When InSiTe in R-3m, No. 166 is calculated with r2SCAN+rVV10, the monolayer thickness between outermost atomic centers is 8.83 angstrom, the single-layer strain on separation from the parent crystal is 0.0 %, the d_interlayer (bulk) is 12.26 angstrom and the distance of closest approach between atoms of different layers is 4.16 angstrom.
When the MgZnSe2(010) surface in Pmn21, No. 31 is calculated with r2SCAN, the surface energy per unit area is 0.42 J m-2.
We ran r2SCAN on the (10-14) surface of Nb2CH in R-3m and found that its E_vac − EF is 3.72 eV.
We ran r2SCAN+rVV10 on melt-quenched amorphous In0.53Al0.25Sn0.22O1.61 (remark: a learned potential made the glass) and found that its density is 6.018 g/cm3, its Young's modulus E is 115.871 GPa, its average cation coordination number is 5.377, its average bond length is 2.055 angstrom and its energy of formation from the elements is -2.109 eV/atom.
We ran r2SCAN+rVV10 on GaAlCl4 in Pnna and found that its bulk modulus divided by modulus of rigidity is 2.25, its P-wave velocity VP is 3.18 km s⁻¹, its transverse acoustic velocity is 1.68 km s⁻¹, its mean sound velocity vm is 1.88 km s⁻¹, its TD is 188 K and its glass limit of κ_lat is 0.41 W m-1 K-1.
We ran r2SCAN+rVV10 on HfTaSe4 in C2/m, No. 12 and found that its density is 7.94 g/cm3, its formation energy with respect to competing phases is 43 meV atom⁻¹, its atomization energy per atom is 5.49 eV/atom and its DOS(EF) is 0.34 per eV per atom.
When Ti6Fe5In2 in I4/mmm, No. 139 is calculated with r2SCAN, the density is 6.69 g/cm3, the formation energy with respect to competing phases is 55 meV atom⁻¹, the atomization energy per atom is 4.51 eV/atom and the DOS(EF) is 0.62 per eV per atom.
When Fe(C3H6O)2(SCN)2 in P-1, No. 2 is calculated with r2SCAN+rVV10, the elastic modulus c45 is 1.4 GPa, the elastic modulus c46 is -0.4 GPa and the elastic modulus c56 is 0.4 GPa.